DFT results

Sr2Ag3AuAl4 [P-4m2] | r²SCAN | cell volume V (10 atoms): 218.4 Å³ | volume per atom: 21.84 Å³
orthorhombic CaGdO6Re [C222] | r²SCAN | cell volume V (36 atoms): 521.6 Å³
Ga3AlP3N [Pmm2] | PET-OMat-S (machine-learned potential) | cell volume V: 143.5 Å³ | number of atoms in the cell: 8
monoclinic In2MgSe2Te2 [C2] | HSE06+D3 | cell volume V (14 atoms): 423.8 Å³
cubic Li3Si [Pm-3m] | PET-OMat-S (machine-learned potential) | cell volume V: 59.90 Å³ | number of atoms in the cell: 4
tetragonal Fe7N2Sn [P4/mmm] | r²SCAN | cell volume V: 115.4 Å³ | number of formula units Z: 1
tetragonal Al8CaCu4 [I4/mmm] | r²SCAN+rVV10 | cell volume V: 389.0 Å³ | number of formula units Z: 2
rhombohedral Co2CsF9Ra2 [R3m] | r²SCAN+U | cell volume V (hexagonal axes, 42 atoms): 667.0 Å³